{"compound": "HfPdF6", "space_group": "R-3, rhombohedral", "method": "r2SCAN shifted to the HSE06 gap", "ordinary index n_o at 589 nm (E ⊥ c)": 1.56, "index of refraction for c-polarized light (589 nm)": 1.58}
{"compound": "CaBi2O4", "space_group": "Fdd2", "method": "r2SCAN shifted to the HSE06 gap", "refractive index along the a axis at 589 nm": 2.64, "n_b(589 nm)": 2.66, "index of refraction for c-polarized light (589 nm)": 2.45}
{"compound": "In2SBr", "space_group": "C2/m, monoclinic", "method": "r2SCAN+rVV10 shifted to the HSE06 gap", "n_b(589 nm)": 2.83, "n(589 nm) at 44° from the a axis": 2.88, "index of refraction at 589 nm for light polarized 39° from the c-axis": 3.43}
{"compound": "FeMnNa2O4", "space_group": "P2/m, monoclinic", "method": "r2SCAN+U shifted to the HSE06 gap", "index of refraction at 589 nm for light polarized 29° from the c-axis": 1.90, "n_b(589 nm)": 2.11, "n(589 nm) at 12° from the a axis": 2.47}
{"compound": "UAlSr2S6", "space_group": "P21/c, monoclinic", "method": "r2SCAN shifted to the HSE06 gap", "n(589 nm) at 8° from the a axis": 2.64, "n_b(589 nm)": 2.64, "n(589 nm) nearly ⊥ ab": 2.65}
{"compound": "FeNiAg2F7", "space_group": "Imma, orthorhombic", "method": "r2SCAN+U shifted to the HSE06 gap", "refractive index along the a axis at 589 nm": 1.67, "n_b(589 nm)": 1.72, "index of refraction for c-polarized light (589 nm)": 1.72}
{"compound": "TiNa2SiS5", "space_group": "Cmc21, orthorhombic", "method": "r2SCAN shifted to the HSE06 gap", "refractive index along the a axis at 589 nm": 2.71, "n_b(589 nm)": 2.56, "index of refraction for c-polarized light (589 nm)": 2.44}
{"compound": "SrBiNbO6", "space_group": "P-31c", "method": "r2SCAN shifted to the HSE06 gap", "ordinary index n_o at 589 nm (E ⊥ c)": 2.27, "index of refraction for c-polarized light (589 nm)": 2.00}